Formula & Space group & System & measured & Functional & Electronic heat capacity coefficient γ [mJ/(mol K²)] \\
\hline
Ba₂TiNbO₆ & P4/mmm & - & - & PBEsol+DMFT & 7.04 \\
Zr₄NiGaN₂ & P6̄m2 & -1.5% biaxial strain in the (0001) plane & - & PBEsol+DMFT & 16.808 \\
MnCo₂B₄ & Immm & - & - & PBEsol+DMFT & 46.011 \\
TiPdAu₂(100) slab & Pmmn & 4.7 Å film & - & PBEsol+DMFT & 7.556 \\
Ni₇Pb & Fm3̄m & - & - & PBEsol+DMFT & 91.28 \\
Mn₃Rh & - & (111) slab, about 8 Å thick, with Ir for the outermost Mn & - & PBEsol+DMFT & 21.340 \\
NiSn2 & Fm-3m & - & - & PBEsol+DMFT & 3.198 \\
FeAl & Pm3̄m & - & - & PBEsol+DMFT & 11.274 \\
Ni₅Sn & Cmmm & - & - & PBEsol+DMFT & 30.858 \\
Fe & Fm3̄m & +1.2% shear strain between [001] and [110] & unstrained Fe (Im-3m): Sommerfeld coefficient 5.02 mJ/(mol K²) (low-temperature linear term, rough value) & PBEsol+DMFT & 7.228 \\
Ta₂Nb₃Hg & Cmmm & - & - & PBEsol+DMFT & 13.410 \\
YCoRuGe₂ & I4̄m2 & - & - & PBEsol+DMFT & 5.645 \\
ZrNbFe₂AsP & Pmn2₁ & - & - & PBEsol+DMFT & 11.712 \\
Pb2TiNbO6 & P4/mmm & +2% biaxial strain in the (001) plane, other dimensions held & - & PBEsol+DMFT & 8.93 \\
ZrPdAuIn & F4̄3m & - & - & PBEsol+DMFT & 3.672 \\
Co₂LiSi & Fm3̄m & - & - & PBEsol+DMFT & 4.780 \\